antiperovskite BiCa3N (space group Pm-3m) by r²SCAN's bands fitted to HSE06's (with spin-orbit coupling) → HSE06+SOC band gap of the bands used 0.63 eV
alpha-Al2O3 (space group R-3c), C on O's site next to interstitial Cu by HSE (remark: C_O–Cu_i(+8) may not be converged; C_O(+6) may not be converged; a level of C_O–Cu_i may be missing) → E_b (isolated defects minus complex) for Fermi level at the valence band maximum -3.84 eV
Heusler SnVNi2 (space group Fm-3m) by AM05 (remark: in its own antiferromagnetic order) → magnetic moment per atom 0.00 μ_B/atom
In2S2Se (space group R-3m) by vdW-DF-cx → lowest q = 0 optical phonon frequency ν_opt (minus sign if imaginary) -46.29 1/cm
LaAu3Sc4O12 (space group Im-3), at 300 K by r²SCAN → phonon thermal conductivity 16 W m-1 K-1, isotopically pure κ_ph 16 W m-1 K-1, lattice thermal conductivity at a grain size of 100 nm 7.6 W m-1 K-1, thermal diffusivity due to phonons 5.9 mm²/s, volumetric heat capacity at constant volume 2.67 MJ/(m³ K), heat-capacity-weighted mean anharmonic linewidth relative to frequency (%) 1.1
tantalum aluminum carbide (Ta3AlC2) (space group P63/mmc), (10-11) surface, outermost layer C, subsurface Ta and AlC by r²SCAN → workfunction 4.54 eV
PuCeH2Br4 (space group P-6m2) by r²SCAN+rVV10 → Ce magnetic moment 0.92 μB, Pu magnetic moment 4.34 μB
BaRuP (space group P4/nmm) by r²SCAN → unscreened plasma frequency 2.4 eV, v_F,rms 0.31 ×10⁶ m/s, N(E_F) for both spins 0.62 per eV per atom, electron–phonon mass-enhancement parameter λ 0.24, transport electron-phonon coupling constant 0.26, phonon energy ħω where cumulative λ_tr(ω) reaches λ_tr/2 11 meV
intermetallic La3Ni3Bi (space group P63/m) by r²SCAN → bulk resistivity times mean free path along the axis where the product is largest 72.0 ×10⁻¹⁶ Ω m²
cesium protactinium chloride (CsPaCl14) (space group P1) by r²SCAN+rVV10 → V/N 29.9 A^3/atom
KY2C4N7 (space group P21/m) by r²SCAN → Wulff-shape surface energy Σγ_hkl A_hkl/ΣA_hkl 0.32 J/m^2, fraction of the Wulff shape covered by the predominant {hkl} family 60 %, degree of flatness of the equilibrium particle shape 2.73, elongation of the Wulff polyhedron 1.57, formation energy of a 5 nm nanoparticle -0.740 eV/atom
WH2Br6 (space group C2/c) by r²SCAN+U+rVV10 → magnitude of the W spin magnetic moment with spin-orbit coupling 1.32 μB
intermetallic Ca2IrAl3 (space group P63/mmc) by PBEsol with spin–orbit coupling → v_F,rms 0.36 ×10⁶ m/s, ħω_ln 21 meV, Allen–Dynes root-mean-square phonon frequency ω_2 25 meV, λ⟨ω²⟩ 220 meV², phonon energy at which the cumulative electron-phonon coupling λ(ω) reaches half its total 22 meV, energy of the highest-frequency phonon mode 49 meV
ZnMgK2H2F4 (space group I4/mmm) by r²SCAN+rVV10 → magnetic moment per atom 0.00 μ_B/atom
In4HgP4S (space group R3m) by r²SCAN and r²SCAN+rVV10 → ordinary refractive index 3.065, refractive index for polarisation parallel to the c-axis 3.108
NaTaN2 (space group I-42d) by PET-MAD-S 1.6 (machine-learned potential) → heat of formation -1.11 eV/atom
CaAs2P (space group P-1) by r²SCAN → imaginary dielectric function ε_2 (interband only) at 3 eV 13, imaginary dielectric function ε_2 (interband only) at 5 eV 12
Hg4P6N12S (space group I-43m) by B3LYP → computed minimum direct energy gap 3.720 eV
spinel tricobalt tetraselenide, for T = 300 K by r²SCAN → third- to second-order force ratio F_3/F_2 in percent at classical thermal displacements 16, four-phonon scattering as a percentage of all scattering of heat-carrying phonons 4, Wigner coherence term as a percentage of total κ_L 2
NiYGeSi (space group Cmcm) by GGA-PBEsol → V/N 16.5 A^3/atom
silver antimonide (Ag5Sb) (space group Amm2) by r²SCAN → heat of formation 0.08 eV/atom
NiAs-type niobium(II) sulfide, (10-10) in-plane biaxial strain of -1.5% by r²SCAN → length of lattice vector c 6.528 Å, ρ 6.745 g/cm3, average nearest-neighbor distance ⟨d_NN⟩ 2.507 Å, shortest Nb nearest-neighbour distance 2.507 Å, maximum distance from Nb to its first-shell neighbors 2.512 Å, strain component in the direction normal to (10-10) 1.580 % [expt.: unstrained NbS (NiAs type, P63/mmc): a = 3.32, c = 6.46 Å (with excess S, X-ray powder diffraction)]
intermetallic MnCo2In (space group Fm-3m) by optB88-vdW → compression modulus 160 GPa
titanium palladium antimonide (Ti10PdSb5) (space group I422) by r²SCAN → Ti 3d partial density of states at the Fermi level per eV per Ti atom 0.84, Pd 4d partial density of states at the Fermi level per eV per Pd atom 0.23, Sb 5s partial density of states at the Fermi level per eV per Sb atom 0.008, Sb 5p partial density of states at the Fermi level per eV per Sb atom 0.057